DFT results

r²SCAN run on EuK₂O₃ (space group C2/c), 151Eu Mössbauer parameters finished: ⟨δ⟩ relative to EuF₃ = 5.6 mm/s
r²SCAN run on TaEu₂KO₆ (space group C2/m), 151Eu Mössbauer parameters finished: ⟨δ⟩ relative to EuF₃ = 1.0 mm/s